DFT results

Q: What does r2SCAN meta-GGA give for Hg2O6Rb2Te (C2/m)?
A: The Rb 4p orbital occupancy per atom is 6.0, the rubidium 4p band centre (filled states only, valence band top at zero) is -10.19 eV, the Hg 5d orbital occupancy per atom is 9.9, the mercury 5d band centre (filled states only, valence band top at zero) is -5.49 eV, the Te 5s orbital occupancy per atom is 0.7 and the tellurium 5s band centre (filled states only, valence band top at zero) is -9.51 eV.

Q: What does r2SCAN+U give for Mg30SnVO32 (P4/mmm)?
A: The average partial charge on magnesium by Bader partitioning is 1.74 e, the average partial charge on tin by Bader partitioning is 1.36 e, the average partial charge on vanadium by Bader partitioning is 1.44 e and the average partial charge on oxygen by Bader partitioning is -1.72 e.

Task: estimate the r2SCAN shifted to the HSE06 gap result for KS2Tm (R-3m).
Answer: refractive index at 589 nm (E ⊥ c) 2.26 and refractive index along the c axis at 589 nm 2.14

Q: What does r2SCAN meta-GGA give for Ag5InY6 (Cmmm)?
A: The Y 4d orbital occupancy per atom is 2.1, the DOS-weighted average of E − E_F over occupied Y 4d states is -1.95 eV, the Ag 4d orbital occupancy per atom is 9.7, the DOS-weighted average of E − E_F over occupied Ag 4d states is -5.21 eV, the In 5s orbital occupancy per atom is 1.2 and the DOS-weighted average of E − E_F over occupied In 5s states is -5.89 eV.

Task: estimate the HSE06 + spin-orbit coupling result for holes in Sr3As2 (Pnma).
Answer: thermopower S with 1e+18 carriers/cm³ at 600 K 616 uV/K, thermopower S with 1e+19 carriers/cm³ at 600 K 420 uV/K, thermopower S with 1e+20 carriers/cm³ at 600 K 235 uV/K and thermopower S with 1e+21 carriers/cm³ at 600 K 94 uV/K

Task: estimate the r2SCAN meta-GGA result for HO7RbSe2Zn2 (P-1).
Answer: ratio of bulk modulus to shear modulus 1.92, longitudinal speed of sound 3.09 km/s, sound velocity v_T (shear mode) 1.71 km/s, mean acoustic wave velocity 1.91 km/s, Debye temperature θ_D 230 K and minimum lattice thermal conductivity κ_min 0.59 W m-1 K-1

Task: estimate the r2SCAN meta-GGA result for CoNi3 (I4/mmm).
Answer: 3d-projected local density of states at the Fermi level per eV per cobalt atom 1.22 and 3d-projected local density of states at the Fermi level per eV per nickel atom 1.03

Q: What does PET-OMat-S (machine-learned potential) give for Cd2MnS3 (P63mc) (+1% biaxial strain in the (11-20) plane) (remark: not the ground state)?
A: The lowest Γ-point phonon frequency excluding acoustic modes (imaginary reported as negative) is 25.16 1/cm.